First-principles data

MgHg2 (I4/mmm)
functional: GGA-PBE
cell volume (6 atoms): 136.6 Å³
volume per atom: 22.77 Å³

Ta2NbIr (Ama2)
functional: r2SCAN+D3(BJ)-ATM
unit cell volume (16 atoms): 270.4 Å³

Pb4SSe3 (Pmmm, orthorhombic)
functional: PET-MAD-S 1.6 (machine-learned potential)
volume of the conventional unit cell: 231.0 Å³
number of formula units Z: 1

ScAsS4 (I-4, tetragonal)
functional: PET-OMat-S (machine-learned potential)
unit-cell volume: 332.7 Å³
number of atoms in the cell: 12

ordered Mg0.5Cd0.5Ag (Fm-3m, cubic)
functional: r²SCAN
cell volume (16 atoms): 292.8 Å³

Pb3ZrRu2O9 (Cmmm)
functional: GGA-PBEsol
unit cell volume: 384.6 Å³
number of atoms in the cell: 30

IrCo2 (Immm)
functional: PET-OMat-S (machine-learned potential)
unit-cell volume (6 atoms): 71.61 Å³

AlIn2Cu3O6 (C2/m, monoclinic)
functional: PET-MAD-S 1.6 (machine-learned potential)
unit-cell volume (24 atoms): 295.6 Å³